PBEsol+DMFT predicts that RhPtNiGa [F-43m] (+2.25% biaxial strain in the (110) plane, other dimensions held) has an electronic specific heat coefficient C_el/T of 30.124 mJ/(mol K²).
PBEsol+DMFT predicts that Ir3Co4Ru [Cm] has an electronic specific heat coefficient C_el/T of 45.912 mJ/(mol K²).
PBEsol+DMFT predicts that TiVSn2S8 [P-3m1, No. 164] (biaxially strained by -2.4% in the (0001) plane) has an electronic specific heat coefficient C_el/T of 30.47 mJ/(mol K²).
PBEsol+DMFT gives BaNiSn3 [I4mm, No. 107] (biaxially strained by -2% in the (001) plane) an electronic specific heat coefficient C_el/T of 4.295 mJ/(mol K²).
PBEsol+DMFT predicts that the (110) surface of Sc8FeCu2 [C2/m] (4.5 Å film) has an electronic specific heat coefficient C_el/T of 27.10 mJ/(mol K²).
PBEsol+DMFT predicts that HgMoIr2 [P4/mmm] has an electronic specific heat coefficient C_el/T of 5.580 mJ/(mol K²).
PBEsol+DMFT predicts that ordered Hf0.5Zr0.5Cr2 [P-3m1, No. 164] has an electronic specific heat coefficient C_el/T of 5.649 mJ/(mol K²).
PBEsol+DMFT gives hcp Fe an electronic specific heat coefficient C_el/T of 4.307 mJ/(mol K²). In the lab, Fe (α, Im-3m) shows a Sommerfeld coefficient of 5.02 mJ/(mol K²) (low temperature).
PBEsol+DMFT gives gamma-MoNi3 an electronic specific heat coefficient C_el/T of 10.192 mJ/(mol K²).
PBEsol+DMFT gives Ta2Ru [I4/mmm, No. 139] an electronic specific heat coefficient C_el/T of 9.003 mJ/(mol K²).
PBEsol+DMFT predicts that NiBiTe [P3m1, No. 156] has an electronic specific heat coefficient C_el/T of 3.090 mJ/(mol K²).
PBEsol+DMFT predicts that Co2ZnSi [P4/mmm, No. 123] has an electronic specific heat coefficient C_el/T of 7.224 mJ/(mol K²).
PBEsol+DMFT predicts that Ruddlesden–Popper Sr3V2O7 has an electronic specific heat coefficient C_el/T of 18.43 mJ/(mol K²).
PBEsol+DMFT predicts that the (110) surface of Ti3Co5Al2 [P4/mmm] (4.1 Å film) has an electronic specific heat coefficient C_el/T of 24.68 mJ/(mol K²).
PBEsol+DMFT predicts that Pd3Cu2 [R-3m, No. 166] (at p = 8 GPa) has an electronic specific heat coefficient C_el/T of 10.145 mJ/(mol K²).
PBEsol+DMFT gives CaRhGe3 [I4mm, No. 107] an electronic specific heat coefficient C_el/T of 4.110 mJ/(mol K²).
PBEsol+DMFT predicts that ZrNb2Si2C5 [P3m1] has an electronic specific heat coefficient C_el/T of 10.44 mJ/(mol K²).
PBEsol+DMFT gives RuZn3 [Pmmm, No. 47] an electronic specific heat coefficient C_el/T of 9.960 mJ/(mol K²).
PBEsol+DMFT gives Rh3Si [P4/mmm, No. 123] an electronic specific heat coefficient C_el/T of 22.172 mJ/(mol K²).
PBEsol+DMFT predicts that Pd4PtAg4 [I4/mmm] (+2% uniaxial strain along [001]) has an electronic specific heat coefficient C_el/T of 10.215 mJ/(mol K²).
PBEsol+DMFT predicts that the (110) face of Ti2CoGa [P4/mmm, No. 123] (film thickness 3.9 Å) has an electronic specific heat coefficient C_el/T of 10.740 mJ/(mol K²).
PBEsol+DMFT predicts that YNi2 [Fd-3m] (on the lattice of CmNi2) has an electronic specific heat coefficient C_el/T of 3.036 mJ/(mol K²).
PBEsol+DMFT gives TiIrO3 [R3c] an electronic specific heat coefficient C_el/T of 34.485 mJ/(mol K²).
PBEsol+DMFT predicts that CoNi5 [P4/mmm] has an electronic specific heat coefficient C_el/T of 127.80 mJ/(mol K²).